Simulation summary

1. Cr(110) on VB(101) (CrB structure): r2SCAN+rVV10 work of separation 4.55 J/m², work of adhesion Wad (at most 2γ_metal) 4.55 J/m², interfacial distance 1.72 Å
2. trigonal Si₃N₄(101̄0) on rhombohedral Sb₂Te₃(0001): r2SCAN+rVV10 work of separation 0.916 J/m², smallest cross-interface atomic separation 2.04 Å, dipole potential step across the interface -0.123 eV
3. PbFCl-type NdSF(001) on tetragonal CuInSe₂(110): r2SCAN+rVV10 work of separation 0.701 J/m², smallest cross-interface atomic separation 2.27 Å, dipole potential step across the interface -0.248 eV
4. cubic CaO(100) on cubic RbBr(100): r2SCAN+rVV10 work of separation 0.248 J/m², smallest cross-interface atomic separation 3.26 Å, dipole potential step across the interface 0.555 eV